Simulation summary

r2SCAN meta-GGA gives tetragonal EuCuSF (P4/nmm, No. 129) an E$_f$ of -2.26 eV atom⁻¹.